DFT results

r2SCAN predicts that CaMnN3 in Cmcm has a quadrupole coupling size (Mn) of 8.91 MHz and a highest NQR line (Mn) of 2.42 MHz. r2SCAN predicts that Ga4InZn3Sr2 in P-4m2, tetragonal has a mean Bader basin volume (Sr) of 19.3 Å³, a mean Bader basin volume (Zn) of 19.4 Å³, a mean Bader basin volume (In) of 24.3 Å³ and a mean Bader basin volume (Ga) of 22.4 Å³. r2SCAN predicts that NiHoSi2 in Cmcm, orthorhombic has an interband ε2 (0.5 eV) of 43, an interband ε2 (0.75 eV) of 23, an interband ε2 (1 eV) of 17, an interband ε2 (1.25 eV) of 15, an interband ε2 (1.5 eV) of 17 and an interband ε2 (2 eV) of 18. r²SCAN+rVV10 predicts that Pm-3m SmRh(110) on I-43d Sc4C3(110) has a shortest distance across of 2.10 Å and an interface dipole of 0.88 eV. r²SCAN + spin-orbit coupling predicts that conduction-band electrons in vacancy-ordered double perovskite Rb2TeBr6 has a highest power factor over relaxation time (300 K) of 11 ×10¹⁰ W/(m K² s), a highest power factor over relaxation time (600 K) of 26 ×10¹⁰ W/(m K² s) and a highest power factor over relaxation time (900 K) of 36 ×10¹⁰ W/(m K² s). OFR2 gives NbHf2CrN4 in C2/m, monoclinic a density of states within about 0.2 eV of the Fermi level of 0.500 states/eV per atom and a largest spin moment on one atom of 0.240 μB. TM predicts that the Br(S) defect (site 4 of 6) in SnZrS3Se in Cm, monoclinic (16.7% Br doping) has a density of states within about 0.4 eV of the Fermi level of 0.186 states/eV per atom. r2SCAN gives Ga2Mn2YC in P4/mmm, tetragonal a largest spin moment within a sphere of 2.80 μB and a best other order less best altermagnet of -172 meV per magnetic atom.